| crystal | space group | functional | result |
|---|---|---|---|
| Fe$_6$CGe$_2$ | P-62m | PBEsol+DMFT | Sommerfeld parameter γ 198.81 mJ/(mol K²) |
| Ti$_3$MnNi$_2$Ga$_3$ | P-62m | DFT-r2SCAN | convex hull distance ΔE$_{hull}$ 145 meV per atom; crystal binding energy relative to isolated atoms 4.27 eV per atom; density of states at the Fermi energy 0.62 per eV per atom; Sommerfeld constant without mass enhancement 13.05 mJ/(mol K²); crystal density 7.05 g/cm³ |